Simulation summary

Crystal & Space group & System & Method & Average nearest-neighbor distance around Fe (CN = 14) [Å] \\
\hline
Co$_{6}$FeGa$_{4}$Mn & Cmmm & (2+2) SL & DFT (PBEsol) & 2.611 \\